Simulation summary

Q: What does r2SCAN+rVV10 give for Sc2Se3 [No. 70]?
A: The bulk modulus is 54 GPa.

Task: estimate the PBEsol result for LiAlTe2 [I-42d].
Answer: bulk modulus 30 GPa

Task: estimate the SevenNet-l3i5 (machine-learned potential) result for HfSi5N8 [No. 6].
Answer: bulk modulus 199 GPa

Task: estimate the PET-OMAD-S (machine-learned potential) result for Pb3Se2Te [No. 164].
Answer: bulk modulus 45 GPa

Q: What does LDA give for LuZnSn [No. 216]?
A: The bulk modulus is 77 GPa.

As measured, BaSnO3 (Pm-3m) has a bulk modulus of 146 GPa (cubic, ceramic).
Task: estimate the PBE result for cubic BaSnO3.
Answer: bulk modulus 134 GPa

Q: What does PBEsol give for La3LuS4 [No. 221]?
A: The bulk modulus is 94 GPa.

Q: What does PET-OMat-S (machine-learned potential) give for LaLu3S4 [No. 221]?
A: The bulk modulus is 97 GPa.